Calculated properties

formula, space group, system, theory, remark, result
SnC, No. 186, -, N12, -, volume per atom 15.7 Å³/atom
"largely disordered Pb on amorphous HfO2, with 7 interfacial O atoms per nm²", -, -, DFT-r2SCAN, a learned potential made the glass, vacuum work function of the separated metal slab 4.622 eV
Li3Ga(BO3)2, P-1, holes, r²SCAN + spin-orbit coupling, "The holes are so heavy that they may hop rather than move in bands, which the calculation assumes", peak τ-scaled power factor σS²/τ at room temperature 6.1 ×10¹⁰ W/(m K² s); peak τ-scaled power factor σS²/τ at 600 K 6.5 ×10¹⁰ W/(m K² s); peak τ-scaled power factor σS²/τ at 900 K 6.0 ×10¹⁰ W/(m K² s)
Zn2V3O8, No. 166, -, r²SCAN+U shifted to the HSE06 gap, -, long-wavelength limit of the optical refractive index n_∞ 2.34; electronic part of the relative permittivity (ε_el) 5.47; refractive index n (λ = 589 nm) 2.51; optical anisotropy Δn in the long-wavelength limit 0.349; birefringence at 589 nm 0.481; Abbe number (ν_d) 6.2
K2Sn2S5, No. 15, -, G0W0 from r²SCAN, -, theoretical difference between the direct and fundamental G0W0 band gaps without excitonic effects 0.21 eV
perovskite KMgF3, -, "point defect Ba_K, at the chemical potential limit most favorable to the defect", r²SCAN with HSE06 band edges, further charges may be stable, formation energy in the +1 charge state with the Fermi level at the valence band maximum -7.00 eV
ScCrC2, P63/mmc, -, DFT-r2SCAN, -, V_zz at the Sc nucleus -0.50 ×10²¹ V/m²; scandium electric field gradient (EFG) asymmetry parameter 0.04; modulus of the scandium nuclear quadrupole coupling e²Qq/h 2.65 MHz; highest nuclear quadrupole resonance frequency of scandium 0.568 MHz; V_zz at the Cr nucleus -5.58 ×10²¹ V/m²; chromium electric field gradient (EFG) asymmetry parameter 0.24
W2CoRh, No. 123, -, DFT-r2SCAN, -, V_zz at the Rh nucleus -0.46 ×10²¹ V/m²; rhodium electric field gradient (EFG) asymmetry parameter 0.00